Calculated properties

[r²SCAN+U] KNiAl2(PO4)3·2H2O (space group C2/c, #15): rms displacement of P along the a axis at 298 K = 0.068 Å, root-mean-square displacement of phosphorus atoms along b at 298 K = 0.073 Å, root mean square atomic displacement (P, ∥ c, 298 K) = 0.068 Å, rms displacement of O along the a axis at 298 K = 0.099 Å, root-mean-square displacement of oxygen atoms along b at 298 K = 0.094 Å, root mean square atomic displacement (O, ∥ c, 298 K) = 0.100 Å